First-principles data

We ran r2SCAN on a dilute Ag solute in Si11 Y8 (space group No. 44) (remark: it replaces Si; with a chemical potential of -0.2 eV for the replaced atom) and found that its enthalpy of dissolution of the solute from its elemental form is 0.26 eV. We ran r2SCAN on a dilute Cu solute in δ-AuSn (space group P63/mmc) (remark: it replaces Au; with a chemical potential of -0.21 eV for the replaced atom) and found that its enthalpy of dissolution of the solute from its elemental form is 0.11 eV. We ran r2SCAN on a dilute B solute on Ge's site in ScGe2 (space group Cmcm) (remark: with a chemical potential of 0.0 eV for the replaced atom) and found that its enthalpy of dissolution of the solute from its elemental form is 1.29 eV. When a dilute V solute in NbSiAs (space group P4/nmm) is calculated with r2SCAN (remark: it replaces Nb; with a chemical potential of -1.68 eV for the replaced atom), the enthalpy of dissolution of the solute from its elemental form is -0.92 eV. When a dilute Al solute in Ni2 Zn20 Zr1 (space group No. 227) is calculated with r2SCAN (remark: it replaces Zn; with a chemical potential of -0.14 eV for the replaced atom), the enthalpy of dissolution of the solute from its elemental form is -0.34 eV. We ran r2SCAN on a dilute Au solute in tetragonal WSi2 (space group I4/mmm) (remark: it replaces Si; with a chemical potential of -0.46 eV for the replaced atom) and found that its enthalpy of dissolution of the solute from its elemental form is 2.41 eV. We ran r2SCAN on a dilute Ga solute in LaAlGe (space group I41md) (remark: it replaces Ge; with a chemical potential of -1.18 eV for the replaced atom) and found that its enthalpy of dissolution of the solute from its elemental form is -1.05 eV. We ran r2SCAN on a dilute Cu solute in tetragonal YC2 (space group No. 139) (remark: it replaces C; with a chemical potential of 0.0 eV for the replaced atom) and found that its enthalpy of dissolution of the solute from its elemental form is 1.90 eV. We ran r2SCAN on a dilute Y solute in Nb (remark: it replaces Nb) and found that its enthalpy of dissolution of the solute from its elemental form is 1.64 eV, its heat of solution ΔH_sol at the solubility limit is 1.64 eV, its solute-induced volume change is 9.3 Å³ per solute atom and its strongest impurity–vacancy binding energy (vacancy on a neighbouring site) is 1.11 eV. When a dilute Al solute in S2 Sc4 Se1 (space group No. 166) is calculated with r2SCAN (remark: it replaces Se; with a chemical potential of -3.82 eV for the replaced atom), the enthalpy of dissolution of the solute from its elemental form is -0.02 eV. When a dilute Si solute in antiperovskite Ba3SnO (space group No. 221) is calculated with r²SCAN+rVV10 (remark: it replaces Sn; with a chemical potential of -2.71 eV for the replaced atom), the enthalpy of dissolution of the solute from its elemental form is -1.37 eV. We ran r2SCAN on a dilute Si solute in Fe4 P2 Zr1 (space group No. 136) (remark: it replaces P; with a chemical potential of -1.21 eV for the replaced atom) and found that its enthalpy of dissolution of the solute from its elemental form is -0.44 eV. When dilute O replacing B in B1 Ti1 (space group No. 62) is calculated with r2SCAN (remark: with a chemical potential of -1.79 eV for the replaced atom), the enthalpy of dissolution of the solute from its elemental form is -3.26 eV. When a dilute Ga solute in Ti6Ni16Si7 (space group Fm-3m) is calculated with r2SCAN (remark: it replaces Si; with a chemical potential of -1.51 eV for the replaced atom), the enthalpy of dissolution of the solute from its elemental form is -0.34 eV. When a dilute Ru solute in tetragonal Mo2N is calculated with r2SCAN (remark: it replaces Mo; with a chemical potential of 0.0 eV for the replaced atom), the enthalpy of dissolution of the solute from its elemental form is 0.86 eV. When a dilute Rh solute in Hf3Al3C5 (space group P63/mmc) is calculated with r2SCAN (remark: it replaces Al; with a chemical potential of -0.42 eV for the replaced atom), the enthalpy of dissolution of the solute from its elemental form is 2.08 eV. When a dilute Mn solute in beta1-Cu3Al (space group Fm-3m) is calculated with r2SCAN (remark: it replaces Cu; with a chemical potential of -0.06 eV for the replaced atom), the enthalpy of dissolution of the solute from its elemental form is -0.02 eV.